First-principles data

[GAM] WMoRhRu [No. 47]: volume of the unit cell (Z = 1) = 59.15 Å³, volume per atom = 14.79 Å³
[DFT (r2SCAN)] CaMgAl [Imma]: unit cell volume = 290.4 Å³, number of formula units Z = 4, volume per atom = 24.20 Å³
[DFT (PBEsol)] Na3PS4 [No. 31]: unit-cell volume (Z = 2) = 408.9 Å³
[r2SCAN+D4] BiAuBr6 [No. 15]: conventional cell volume (32 atoms) = 1107 Å³
[DFT (r2SCAN)] BaHfN2 [No. 129]: unit-cell volume (Z = 2) = 143.3 Å³
[PET-OMat-S (machine-learned potential)] Be6NiZn [No. 166]: volume of the conventional unit cell (hexagonal axes) = 214.7 Å³, number of atoms in the cell = 24
[r2SCAN+U] ordered Na0.5Li0.5VO3 [No. 15]: unit-cell volume (40 atoms) = 500.4 Å³, volume per atom = 12.51 Å³
[DFT-LDA] Cs3RhF6 [No. 148]: cell volume (hexagonal axes, Z = 3) = 583.7 Å³
[DFT (r2SCAN)] fluorite-type CoSi2 [No. 225]: volume of the conventional unit cell (Z = 4) = 150.1 Å³, volume per atom = 12.51 Å³
[MACE-MPA-0 (machine-learned potential)] PtSO4 [No. 82]: conventional cell volume = 162.3 Å³, number of atoms in the cell = 12
[DFT (r2SCAN)] Lu13Ni6In [No. 166]: unit cell volume (hexagonal axes, Z = 3) = 1319 Å³, volume per atom = 21.99 Å³
[r2SCAN+U] Cr2SiO4 [No. 70]: cell volume V = 615.4 Å³, number of atoms in the cell = 56
[DFT (r2SCAN)] CaTiIrAl [No. 111]: conventional cell volume = 272.1 Å³, number of formula units Z = 4
[LAK] RuO2 [P42/mnm]: cell volume (6 atoms) = 64.92 Å³
[hybrid DFT (HSE06)] Ca2CdSbBi [No. 36]: conventional cell volume (Z = 4) = 612.6 Å³
[DFT (r2SCAN)] ScNbSi [I4/mmm]: cell volume (Z = 4) = 221.6 Å³
[DFT (PBEsol)] CaMgTl2Br6 [R-3]: volume of the unit cell (hexagonal axes) = 933.2 Å³, number of atoms in the cell = 30
[r2SCAN+rVV10] SbTeI [No. 12]: volume of the conventional unit cell (12 atoms) = 428.3 Å³
[r2SCAN+rVV10] Sc3CuC [R-3c]: unit cell volume (hexagonal axes, 30 atoms) = 517.8 Å³
[PET-OMAD-S (machine-learned potential)] MgZn3Hg2Te2Se4 [No. 8]: volume of the conventional unit cell = 644.9 Å³, number of atoms in the cell = 24, volume per atom = 26.87 Å³
[DFT-LDA] GeTi5C5Sn [Cm]: conventional cell volume (Z = 2) = 271.1 Å³, volume per atom = 11.30 Å³
[SOGGA] Nb5VNi2 [No. 115]: conventional cell volume (8 atoms) = 121.8 Å³
[SevenNet-l3i5 (machine-learned potential)] NiGe4 [No. 152]: conventional cell volume = 255.0 Å³, number of atoms in the cell = 15, volume per atom = 17.00 Å³
[vdW-DF3-opt1] ZrCoZnIn [F-43m]: cell volume (16 atoms) = 254.1 Å³
[SevenNet-l3i5 (machine-learned potential)] W2MoSi6 [No. 12]: conventional cell volume = 246.2 Å³, number of atoms in the cell = 18, volume per atom = 13.68 Å³
[DFT (PBEsol)] Ac3P2S [No. 71]: cell volume (Z = 2) = 350.0 Å³
[GFN1-xTB (tight binding)] W2Mo2Se7Te [Cm] (remark: doubtful: it relaxed to a cell whose proportions differ from the given one's by over 8%): cell volume V = 463.4 Å³, number of formula units Z = 2
[optB86b-vdW] Y2AlN3 [No. 71]: cell volume = 152.3 Å³, number of atoms in the cell = 12
[DFT (r2SCAN)] Hf2Ir [No. 139]: cell volume (6 atoms) = 111.8 Å³
[DFT (r2SCAN)] Y6GeAs2Se3 [C2/m]: unit-cell volume (Z = 2) = 590.2 Å³
[DFT (r2SCAN)] Sr2NiGa [Amm2]: volume of the unit cell (8 atoms) = 229.3 Å³
[MACE-MPA-0 (machine-learned potential)] Ru2Rh2Co5Pt [No. 12]: unit cell volume = 259.3 Å³, number of formula units Z = 2